Co4GaGe3 in R3 | r2SCAN+DMFT at 600 K with a fixed double counting | share of the density of states projected onto magnetic ions at the poorer gap edge in dynamical mean-field theory (0 if there is no gap or a wide band sets it): 0.00 % | electronic heat capacity coefficient by DMFT: 28.24 mJ/(mol K²)
V$_{5}$Ga$_{2}$C$_{3}$ in R$\bar{3}$m | r2SCAN+DMFT at 600 K with a fixed double counting | share of the density of states projected onto magnetic ions at the poorer gap edge in dynamical mean-field theory (0 if there is no gap or a wide band sets it): 0.00 % | electronic heat capacity coefficient by DMFT: 14 mJ/(mol K²)
ZrTi$_{3}$CrMn$_{3}$Fe$_{4}$ in Cm | PBEsol+DMFT at 600 K with a fixed double counting | share of the density of states projected onto magnetic ions at the poorer gap edge in dynamical mean-field theory (0 if there is no gap or a wide band sets it): 0.00 % | electronic heat capacity coefficient by DMFT: 130 mJ/(mol K²)
Zr$_{4}$WC$_{4}$ in I4/m | PBEsol+DMFT at 600 K with a fixed double counting | share of the density of states projected onto magnetic ions at the poorer gap edge in dynamical mean-field theory (0 if there is no gap or a wide band sets it): 0.00 % | electronic heat capacity coefficient by DMFT: 8.91 mJ/(mol K²)
La$_{12}$Ni$_{6}$Ga in Im$\bar{3}$ | PBEsol+DMFT at 600 K with a fixed double counting | share of the density of states projected onto magnetic ions at the poorer gap edge in dynamical mean-field theory (0 if there is no gap or a wide band sets it): 0.00 % | electronic heat capacity coefficient by DMFT: 61.0 mJ/(mol K²)
Ti$_{2}$V$_{3}$H in I$\bar{4}$m2, double counting: fixed, bands: pbesol, kelvin: 600 | PBEsol+DMFT at 600 K with a fixed double counting | share of the density of states projected onto magnetic ions at the poorer gap edge in dynamical mean-field theory (0 if there is no gap or a wide band sets it): 0.00 % | electronic heat capacity coefficient by DMFT: 27.6 mJ/(mol K²)
Ta3CoAl2C in Fd-3m | PBEsol+DMFT at 600 K with a fixed double counting | share of the density of states projected onto magnetic ions at the poorer gap edge in dynamical mean-field theory (0 if there is no gap or a wide band sets it): 0.00 % | electronic heat capacity coefficient by DMFT: 7.98 mJ/(mol K²)
NiPtGe$_{2}$ in P2$_{1}$/m | PBEsol+DMFT at 600 K with a fixed double counting | share of the density of states projected onto magnetic ions at the poorer gap edge in dynamical mean-field theory (0 if there is no gap or a wide band sets it): 0.00 % | electronic heat capacity coefficient by DMFT: 3.96 mJ/(mol K²)
Ti$_{3}$Fe$_{3}$GaGe$_{2}$ in P$\bar{6}$2m, double counting: fixed, bands: pbesol, kelvin: 600 | PBEsol+DMFT at 600 K with a fixed double counting | share of the density of states projected onto magnetic ions at the poorer gap edge in dynamical mean-field theory (0 if there is no gap or a wide band sets it): 0.00 % | electronic heat capacity coefficient by DMFT: 52.2 mJ/(mol K²)
VTe$_{2}$ in C2/m, double counting: fixed, bands: r2scan, kelvin: 600 | r2SCAN+DMFT at 600 K with a fixed double counting | share of the density of states projected onto magnetic ions at the poorer gap edge in dynamical mean-field theory (0 if there is no gap or a wide band sets it): 0.00 % | electronic heat capacity coefficient by DMFT: 19.8 mJ/(mol K²)
LiLaNi in Cmcm | PBEsol+DMFT at 600 K with a fixed double counting | share of the density of states projected onto magnetic ions at the poorer gap edge in dynamical mean-field theory (0 if there is no gap or a wide band sets it): 0.00 % | electronic heat capacity coefficient by DMFT: 6.63 mJ/(mol K²)
ZrTi$_{2}$Bi in Cmcm | PBEsol+DMFT at 600 K with a fixed double counting | share of the density of states projected onto magnetic ions at the poorer gap edge in dynamical mean-field theory (0 if there is no gap or a wide band sets it): 0.00 % | electronic heat capacity coefficient by DMFT: 10.52 mJ/(mol K²)
V$_{3}$Mn$_{2}$Fe in Cmmm | PBEsol+DMFT at 600 K with a fixed double counting | share of the density of states projected onto magnetic ions at the poorer gap edge in dynamical mean-field theory (0 if there is no gap or a wide band sets it): 0.00 % | electronic heat capacity coefficient by DMFT: 30 mJ/(mol K²)
Sc6Co2Ge in Immm | PBEsol+DMFT at 600 K with a fixed double counting | share of the density of states projected onto magnetic ions at the poorer gap edge in dynamical mean-field theory (0 if there is no gap or a wide band sets it): 0.00 % | electronic heat capacity coefficient by DMFT: 10.89 mJ/(mol K²)
Ni$_{3}$Si in Pm$\bar{3}$m | PBEsol+DMFT at 600 K with a fixed double counting | share of the density of states projected onto magnetic ions at the poorer gap edge in dynamical mean-field theory (0 if there is no gap or a wide band sets it): 0.00 % | electronic heat capacity coefficient by DMFT: 7.2 mJ/(mol K²)
TiTaAlC in P6$_{3}$mc | PBEsol+DMFT at 600 K with a fixed double counting | share of the density of states projected onto magnetic ions at the poorer gap edge in dynamical mean-field theory (0 if there is no gap or a wide band sets it): 0.00 % | electronic heat capacity coefficient by DMFT: 2.96 mJ/(mol K²)